Simulation summary

cubic ScPtSb(110)/orthorhombic perovskite YScO3(100) | r²SCAN+rVV10 with HSE06 band edges | valence band lineup (ScPtSb measured from YScO3) 4.09 eV | conduction band lineup (ScPtSb measured from YScO3) -1.44 eV
R-3m YOF(0001) on Pnma Ca2Ge(100) | r²SCAN+rVV10 with HSE06 band edges | valence band lineup (YOF measured from Ca2Ge) -5.96 eV | conduction band lineup (YOF measured from Ca2Ge) 0.00 eV
rhombohedral SnSb2Te4(0001)/cubic BP(110) | r²SCAN+rVV10 with HSE06 band edges | valence band lineup (SnSb2Te4 measured from BP) 0.448 eV | conduction band lineup (SnSb2Te4 measured from BP) -1.28 eV
monoclinic Ta2O5(100)/wurtzite-derived Zn2PN3(100) | r²SCAN+rVV10 with HSE06 band edges | valence band lineup (Ta2O5 measured from Zn2PN3) -1.44 eV | conduction band lineup (Ta2O5 measured from Zn2PN3) -0.96 eV
Pnma BeAl2O4(100) on P63/mmc MoSe2(0001), fit 2 | r²SCAN+rVV10 with HSE06 band edges | valence band lineup (BeAl2O4 measured from MoSe2) -1.53 eV | conduction band lineup (BeAl2O4 measured from MoSe2) 5.47 eV